Computed values

## K2AgTaS4 (space group Fddd)
r²SCAN results
unit cell volume (64 atoms): 1796 Å³
volume per atom: 28.06 Å³

## Li3H3ICl2Br3 (space group Cm)
GGA-PBEsol results
unit cell volume: 559.2 Å³
number of formula units Z: 2

## CaZrB4 (space group P6/mmm)
PET-OMat-S (machine-learned potential) results
unit cell volume (6 atoms): 67.42 Å³

## SrAu2Zn2 (space group Fmmm)
r²SCAN results
unit cell volume (20 atoms): 426.5 Å³